First-principles data

Formula	Space group	Case	Method	Result
Ag6GeO4(SO4)	I41/amd	-	DFT (r2SCAN)	mean atoms-in-molecules (AIM) charge on Ag 0.63 e; mean atoms-in-molecules (AIM) charge on Ge 2.41 e; mean atoms-in-molecules (AIM) charge on S 4.03 e; mean atoms-in-molecules (AIM) charge on O -1.28 e
Ca20Ge9Si3O44	P1, no. 1	-	r2SCAN+U, scaled to measurement	Mn²⁺ emission energy (r2SCAN+U) 2.09 eV
Zr3Cu5	Cmce	-	DFT (r2SCAN)	mass density 7.68 g/cm3; energy above the convex hull of competing phases 100 meV per atom; cohesive energy of the solid 4.65 eV per atom; N(E_F) 0.82 per eV per atom
ZnO	-	(In_Zn + F_O) complex	hybrid DFT (HSE06)	pairing energy for F_O (q = +1) + In_Zn (q = +1) -> (F_O–In_Zn) (q = +2) (isolated defects minus complex) -0.77 eV; pairing energy for F_O (q = +1) + In_Zn (q = +1) + 2 e⁻ -> (F_O–In_Zn) (q = 0) (isolated defects minus complex) -0.56 eV
Zr5AlSn3	P63/mcm	-	DFT (r2SCAN)	reflectance at a wavelength of 450 nm 44 %; reflectance at a wavelength of 550 nm 49 %; reflectance at a wavelength of 633 nm 51 %; reflectance at a wavelength of 650 nm 50 %
Y6MgSi2Se14	P3, no. 143	-	DFT (r2SCAN)	formation energy relative to the convex hull 20 meV per atom; cohesive energy of the solid 4.77 eV per atom; mass density 5.16 g/cm3
Zn5SeS4	I-4m2, no. 119	Vac_S center, site 4f at 0 0.5 0.65	DD-RSH-CAM	ε(2+/0) − E_v 1.86 eV; E_c − ε(2+/0) 1.84 eV; ε(0/-) − E_v 3.20 eV; E_c − ε(0/-) 0.51 eV; ε(-/2-) − E_v 3.46 eV; E_c − ε(-/2-) 0.25 eV
MgAl6O10	Cm, no. 8	-	hybrid DFT (HSE06)	calculated fundamental gap including spin–orbit effects 4.81 eV